DFT results

1. orthorhombic Er6CoTe2 (space group Amm2, no. 38), (031) surface plane, Er-terminated, with 2 Er beneath: r2SCAN+rVV10 electron work function 3.39 eV